DFT results

[MACE-MPA-0 (machine-learned potential)] Ta6WMo in Cmmm: energy relative to the I4/mmm order = -1.800 meV/atom